Simulation summary

DFT-r2SCAN run on Cr3Pt2Au3 intermetallic (Cmmm) (remark: not the ground state) finished: total magnetic moment = 12.56 μB per formula unit
DFT-r2SCAN run on YTi3Fe6Co2 intermetallic (P3m1) finished: total magnetic moment = 13.14 μB per formula unit
DFT-r2SCAN run on Ga8As7N (F-43m) finished: total magnetic moment = 0.00 μB per formula unit
DFT-r2SCAN run on VNi3 intermetallic (P63/mmc) finished: total magnetic moment = 0.00 μB per formula unit
rev-vdW-DF2 run on SrInCl3 (strontium indium chloride) (Cmcm) finished: total magnetic moment = 0.00 μB per formula unit
HSEsol run on BrCl3La4Os (P-1) finished: total magnetic moment = 0.00 μB per formula unit
r²SCAN+rVV10 run on SeO2 (P42/mbc) finished: total magnetic moment = 0.00 μB per formula unit
DFT-r2SCAN run on Ra2NdBiO6 (radium neodymium bismuth oxide) (I4/m) (remark: 4f moments left out) finished: total magnetic moment = 0.00 μB per formula unit
DFT-r2SCAN run on CsRb2RuF6 (cesium rubidium ruthenium fluoride) (Pmmn) finished: total magnetic moment = 1.0 μB per formula unit
DFT-r2SCAN run on Sm4Mg14Ni3Cd3 intermetallic (Pm) (remark: 4f moments left out) finished: total magnetic moment = 0.00 μB per formula unit
r²SCANh run on LiBiW2O8 (P2/c) finished: total magnetic moment = 0.00 μB per formula unit
DFT-PBE run on ZrMnH3 (zirconium manganese hydride) (Cmcm) finished: total magnetic moment = 0.00 μB per formula unit